{"compound": "orthorhombic NaHF₂ (sodium acid fluoride)", "space_group": "Pnnm", "method": "r2SCAN+D3(BJ)-ATM", "unit cell volume (8 atoms) [Å³]": 85.90}
{"compound": "antifluorite K2Se", "space_group": "Fm-3m", "method": "PBE", "conventional cell volume (Z = 4) [Å³]": 465.9, "volume per atom [Å³]": 38.83}
{"compound": "monoclinic ScZr₂N₃", "space_group": "C2/m", "method": "r2SCAN", "unit cell volume [Å³]": 141.9, "number of formula units Z": 2}
{"compound": "rhombohedral Ag₂AuF", "space_group": "R3m", "method": "r2SCAN", "cell volume V (hexagonal axes, Z = 3) [Å³]": 185.4, "volume per atom [Å³]": 15.45}
{"compound": "rhombohedral Ca₂Be₂As₂S", "space_group": "R3̄m", "method": "r2SCAN+rVV10", "volume of the unit cell (hexagonal axes, Z = 3) [Å³]": 398.6, "volume per atom [Å³]": 18.98}
{"compound": "cubic InAs (indium monoarsenide)", "space_group": "Pa3̄", "method": "revPBE", "unit-cell volume (16 atoms) [Å³]": 449.0}
{"compound": "rhombohedral K₂O₆IBr", "space_group": "R3m", "method": "SevenNet-0 (machine-learned potential)", "unit cell volume (hexagonal axes, 30 atoms) [Å³]": 566.4}
{"compound": "Sn4ZnSe2Te3", "space_group": "R3m", "method": "PET-OMAD-S (machine-learned potential)", "volume of the conventional unit cell (hexagonal axes) [Å³]": 817.0, "number of formula units Z": 3}
{"compound": "tetragonal Ti₄Fe₃Rh", "space_group": "P4/mmm", "method": "r2SCAN", "remark": "doubtful", "unit cell volume (8 atoms) [Å³]": 108.6}
{"compound": "rhombohedral InPaF₆", "space_group": "R3̄", "method": "r2SCAN", "cell volume V (hexagonal axes) [Å³]": 413.8, "number of formula units Z": 3, "volume per atom [Å³]": 17.24}
{"compound": "orthorhombic La₃Si₂", "space_group": "Cmmm", "method": "r2SCAN", "volume of the unit cell [Å³]": 288.5, "number of formula units Z": 2, "volume per atom [Å³]": 28.85}
{"compound": "orthorhombic Ti₃GeO₈", "space_group": "Cmmm", "method": "MACE-MPA-0+D3(BJ) (machine-learned potential)", "cell volume [Å³]": 245.6, "number of atoms in the cell": 24, "volume per atom [Å³]": 10.23}
{"compound": "Na2BaSiTe4", "space_group": "I-42m", "method": "vdW-DF-C09", "unit cell volume [Å³]": 541.7, "number of atoms in the cell": 16}
{"compound": "Si7Ge9", "space_group": "P3m1", "method": "WC", "unit cell volume (16 atoms) [Å³]": 345.4}
{"compound": "pyrite-type platinum diantimonide", "method": "PBE", "unit cell volume [Å³]": 281.6, "number of atoms in the cell": 12}
{"compound": "L12 NbCo3", "space_group": "Pm-3m", "method": "rVV10", "unit cell volume [Å³]": 48.80, "number of formula units Z": 1}
{"compound": "orthorhombic La₂CuN", "space_group": "Cmcm", "method": "r2SCAN", "cell volume (16 atoms) [Å³]": 342.7}
{"compound": "tetragonal SrTiO3", "space_group": "I4/mcm", "method": "rigid-ion Morse (force field)", "remark": "doubtful", "unit cell volume (Z = 4) [Å³]": 241.4}
{"compound": "Ba3InS4Cl", "space_group": "I4/mcm", "method": "r2SCAN", "unit cell volume (36 atoms) [Å³]": 1025}
{"compound": "monoclinic Ge₅S₂Se₈", "space_group": "C2/m", "method": "rev-vdW-DF2", "volume of the unit cell [Å³]": 671.3, "number of formula units Z": 2}
{"compound": "rhombohedral Ta₅Mo₂", "space_group": "R3̄m", "method": "PBEsol", "unit-cell volume (hexagonal axes) [Å³]": 354.4, "number of formula units Z": 3}
{"compound": "orthorhombic ScWB₄", "space_group": "Pbam", "method": "r2SCAN", "unit cell volume (Z = 4) [Å³]": 237.4}
{"compound": "orthorhombic Na₃Sr₇Pt₂", "space_group": "Cmmm", "method": "r2SCAN", "cell volume (Z = 2) [Å³]": 1065}
{"compound": "Ca2CrOsO6", "space_group": "R-3", "method": "r2SCAN+U", "cell volume (hexagonal axes, Z = 3) [Å³]": 336.3}
{"compound": "tetragonal ZnSnSb₂ (zinc tin antimonide)", "space_group": "I4̄2d", "method": "HISS", "cell volume [Å³]": 497.8, "number of atoms in the cell": 16}
{"compound": "Rb4HICl2", "space_group": "Cmmm", "method": "PBEsol", "cell volume [Å³]": 573.8, "number of formula units Z": 2}
{"compound": "InGa3N3Sb", "space_group": "Cm", "method": "r2SCAN", "unit-cell volume [Å³]": 255.7, "number of formula units Z": 2}
{"compound": "Ti3TaIn2", "space_group": "P4/mmm", "method": "PET-MAD-S 1.6 (machine-learned potential)", "cell volume V [Å³]": 111.4, "number of formula units Z": 1, "volume per atom [Å³]": 18.57}
{"compound": "cubic TaGe", "space_group": "P2₁3", "method": "r2SCAN", "unit-cell volume (8 atoms) [Å³]": 133.4}
{"compound": "rhombohedral CTe₂ (carbon ditelluride)", "space_group": "R3̄c", "method": "r2SCAN+D3(BJ)", "unit cell volume (hexagonal axes, 72 atoms) [Å³]": 2494, "volume per atom [Å³]": 34.65}
{"compound": "AuAg", "space_group": "R-3m", "method": "WC", "volume of the conventional unit cell (hexagonal axes, 6 atoms) [Å³]": 102.7, "volume per atom [Å³]": 17.12}
{"compound": "rhombohedral Bi₂Sb₂Po₃Se₃", "space_group": "R3m", "method": "r2SCAN+rVV10", "cell volume V (hexagonal axes, Z = 3) [Å³]": 951.3, "volume per atom [Å³]": 31.71}